* Ta2PdS6 [C2/m]: HSE06+D3(BJ) unit cell volume 326.8 Å³, number of atoms in the cell 18, volume per atom 18.15 Å³